Calculated properties

| Compound | Space group | Method | Result |
|---|---|---|---|
| K2VI4Br2 | C2/m, monoclinic | r2SCAN+U+rVV10 | mean Bader basin volume (K) 23.2 Å³; mean Bader basin volume (V) 10.3 Å³; mean Bader basin volume (I) 46.6 Å³; mean Bader basin volume (Br) 35.2 Å³ |
| Rb4Ag3Cl10 | I4/mmm | r2SCAN+rVV10 | mean Bader basin volume (Rb) 27.9 Å³; mean Bader basin volume (Ag) 15.4 Å³; mean Bader basin volume (Cl) 29.7 Å³ |
| CrNb2Te6 | P-1, triclinic | r2SCAN+rVV10 | mean Bader basin volume (Nb) 15.5 Å³; mean Bader basin volume (Cr) 11.8 Å³; mean Bader basin volume (Te) 34.2 Å³ |
| Hf2CSb | R-3m | r2SCAN | mean Bader basin volume (Hf) 13.6 Å³; mean Bader basin volume (C) 14.9 Å³; mean Bader basin volume (Sb) 28.4 Å³ |
| Hf2RhPt9 | P4/mmm, tetragonal | r2SCAN | mean Bader basin volume (Hf) 11.2 Å³; mean Bader basin volume (Rh) 14.1 Å³; mean Bader basin volume (Pt) 17.0 Å³ |
| Na4Ge2Se5 | P-1, triclinic | r2SCAN+rVV10 | mean Bader basin volume (Na) 9.8 Å³; mean Bader basin volume (Ge) 16.8 Å³; mean Bader basin volume (Se) 39.5 Å³ |
| K4LiCu3F12 | Im-3m | r2SCAN | mean Bader basin volume (K) 17.1 Å³; mean Bader basin volume (Li) 3.2 Å³; mean Bader basin volume (Cu) 7.8 Å³; mean Bader basin volume (F) 13.3 Å³ |
| IrPt4Zn5 | P4/mmm, tetragonal | r2SCAN | mean Bader basin volume (Ir) 17.8 Å³; mean Bader basin volume (Pt) 18.2 Å³; mean Bader basin volume (Zn) 10.0 Å³ |
| SrCuGa3 | I4mm, tetragonal | r2SCAN | mean Bader basin volume (Sr) 18.5 Å³; mean Bader basin volume (Cu) 18.1 Å³; mean Bader basin volume (Ga) 20.4 Å³ |
| ScSn2 | I4_1/amd, tetragonal | r2SCAN | mean Bader basin volume (Sc) 12.9 Å³; mean Bader basin volume (Sn) 28.8 Å³ |
| HfCu6Zn5 | Cmmm, orthorhombic | r2SCAN | mean Bader basin volume (Hf) 13.5 Å³; mean Bader basin volume (Cu) 13.5 Å³; mean Bader basin volume (Zn) 12.8 Å³ |
| CaSc2In2 | P4/mbm, tetragonal | r2SCAN | mean Bader basin volume (Ca) 17.0 Å³; mean Bader basin volume (Sc) 14.6 Å³; mean Bader basin volume (In) 39.8 Å³ |
| Zr2Rh2Au | P4/mbm, tetragonal | r2SCAN | mean Bader basin volume (Zr) 13.2 Å³; mean Bader basin volume (Rh) 20.0 Å³; mean Bader basin volume (Au) 23.2 Å³ |
| SrAg2GaF8 | P2/m, monoclinic | r2SCAN | mean Bader basin volume (Ag) 17.4 Å³; mean Bader basin volume (Sr) 17.0 Å³; mean Bader basin volume (Ga) 6.6 Å³; mean Bader basin volume (F) 13.8 Å³ |
| NbAuAl | I4mm, tetragonal | r2SCAN | mean Bader basin volume (Nb) 17.1 Å³; mean Bader basin volume (Au) 22.6 Å³; mean Bader basin volume (Al) 10.0 Å³ |
| AgCd2InSe4 | I-42m, tetragonal | r2SCAN+rVV10 | mean Bader basin volume (Ag) 24.1 Å³; mean Bader basin volume (Cd) 22.1 Å³; mean Bader basin volume (In) 21.2 Å³; mean Bader basin volume (Se) 33.6 Å³ |
| Y4Mg3Cu | P4/mmm | r2SCAN | mean Bader basin volume (Y) 22.0 Å³; mean Bader basin volume (Mg) 29.7 Å³; mean Bader basin volume (Cu) 29.9 Å³ |
| Cs10Te4Se | I4/m, tetragonal | r2SCAN+rVV10 | mean Bader basin volume (Cs) 43.2 Å³; mean Bader basin volume (Te) 66.0 Å³; mean Bader basin volume (Se) 52.7 Å³ |
| V2Mn2Ga | I4mm, tetragonal | r2SCAN | mean Bader basin volume (V) 12.2 Å³; mean Bader basin volume (Mn) 14.7 Å³; mean Bader basin volume (Ga) 16.5 Å³ |
| Cs5K3Cl8 | R-3m, rhombohedral | r2SCAN+rVV10 | mean Bader basin volume (Cs) 39.0 Å³; mean Bader basin volume (K) 22.7 Å³; mean Bader basin volume (Cl) 39.7 Å³ |
| MnNiPdPt | Pmmm, orthorhombic | r2SCAN | mean Bader basin volume (Mn) 10.0 Å³; mean Bader basin volume (Ni) 11.2 Å³; mean Bader basin volume (Pd) 15.5 Å³; mean Bader basin volume (Pt) 18.3 Å³ |
| La2ZrTiIr2 | Ibam | r2SCAN | mean Bader basin volume (La) 25.0 Å³; mean Bader basin volume (Zr) 15.5 Å³; mean Bader basin volume (Ti) 10.8 Å³; mean Bader basin volume (Ir) 32.9 Å³ |
| Cu11Ga9 | P2/m, monoclinic | r2SCAN | mean Bader basin volume (Cu) 12.7 Å³; mean Bader basin volume (Ga) 14.9 Å³ |
| Ba3Al2Ge4 | C2/m | r2SCAN | mean Bader basin volume (Ba) 28.0 Å³; mean Bader basin volume (Al) 11.7 Å³; mean Bader basin volume (Ge) 34.2 Å³ |